According to r²SCAN, X1-Ho2SiO5 (at T = 600 K) has a κL ∥ a (within one 100 nm grain) of 1.3 W/(m·K), a lattice thermal conductivity κL of an individual 100 nm crystallite along the b axis of 1.6 W/(m·K) and a lattice thermal conductivity along the c axis within a single 100 nm grain of 1.6 W/(m·K). At the PET-OMat-S (machine-learned potential) level, trigonal Ti4W5 (space group P-3m1, trigonal) shows an E_form of 0.02 eV per atom. At the r²SCAN level, Cu2ScGaSe4 (space group I-42m) shows an E_form of -0.85 eV per atom. According to r2SCAN+rVV10, a random alloy of Hf0.9Ti0.1S3 (space group P21/m) has an average nearest-neighbor distance d(Hf–S) of 2.62 angstrom and an average nearest-neighbor distance d(Ti–S) of 2.54 angstrom. According to r²SCAN, the Mössbauer hyperfine parameters of 193Ir in orthorhombic La6Ir3O (space group Cmc2_1, orthorhombic) has an average isomer shift relative to Ir metal of 3.04 mm/s. According to r²SCAN, Li4Ce3YSe8 (space group R-3m) has an E_form of -1.93 eV per atom. At the r²SCAN level, trigonal BaYPd2P2 (space group P-3m1, trigonal) shows an average Bader charge of Ba of 1.31 e, an average Bader charge of Y of 1.87 e, an average Bader charge of Pd of -0.58 e and an average Bader charge of P of -1.00 e. According to r2SCAN+U shifted to the HSE06 gap, orthorhombic CdCo(AsO4)(OH) (space group Pnma, orthorhombic) has a calculated E_onset − Eg of 1.41 eV, a direct absorption edge (α = 10 μm⁻¹) of 4.98 eV, a 589 nm absorption coefficient due to k-conserving transitions of 0.00 per μm and a theoretical maximum power conversion efficiency of a 0.5 μm thick solar cell from direct absorption of 0.8 %. According to r²SCAN, tetragonal CaCu2O4 (space group I4_1/a, tetragonal) has a shortest Cu–O bond length of 1.83 angstrom and a shortest Ca–O bond length of 2.42 angstrom. At the r²SCAN level, rhombohedral TlRu(PO4)2 (space group R-3, rhombohedral) shows an average Bader charge of Tl of 0.88 e, an average Bader charge of Ru of 2.29 e, an average Bader charge of P of 3.86 e and an average Bader charge of O of -1.36 e. According to HSE, LiInP2O7 (space group P21) has a calculated direct gap Eg^dir of 6.29 eV and a calculated band gap with SOC of 6.21 eV. According to r2SCAN + SOC, TlPd3O4 (space group Fm-3m) (remark: The undoped crystal's own electrons and holes change the coefficient by 10 μV/K or more up to 10¹⁸ per cm³ at 900 K, and the second set's often at heavier doping and lower temperature too. Those values hang on the gap, and on giving electrons and holes the same relaxation time. r2SCAN usually makes a gap too narrow. HSE06 gives these bands a gap of 1.96 eV) has an undoped Seebeck coefficient α at 600 K (scattering rate ∝ DOS) of -576 μV K⁻¹ and an undoped Seebeck coefficient α at 900 K (scattering rate ∝ DOS) of -328 μV K⁻¹.